Calculated properties

compound & space group & functional & average plasma frequency [eV] \\
\hline
Hf$_2$Nb$_3$H$_3$ & P4/nmm & r²SCAN, from the Fermi surface & 5.07 \\
ZrMo2C & I4/mmm & r²SCAN, from the Fermi surface & 4.07 \\
Li$_2$LaGeN$_2$ & P2$_1$/m & r²SCAN+rVV10, from the Fermi surface & 2.86 \\
Nb2CS MAX phase & P63/mmc & r²SCAN, from the Fermi surface & 4.99 \\
MoMn$_2$B$_4$ & Immm & PBE, from the Fermi surface & 4.14 \\
Ca$_2$Cu$_2$Br & P6$_3$/mmc & r²SCAN+rVV10, from the Fermi surface & 4.07 \\
Nb$_5$B$_8$S$_2$ & P$\bar{3}$m1 & r²SCAN+rVV10, from the Fermi surface & 4.05 \\
SrPtSn & Pnma & r²SCAN+rVV10, from the Fermi surface & 3.46 \\
PaNpCo$_2$ & P222$_1$ & r²SCAN, from the Fermi surface & 1.31 \\
HfRhGe & Pnma & r²SCAN, from the Fermi surface & 3.02 \\
LaZrOS2 & Pnma & r²SCAN+rVV10, from the Fermi surface & 1.66 \\
ScZr$_3$Cd$_4$ & Im$\bar{3}$m & r²SCAN, from the Fermi surface & 2.76 \\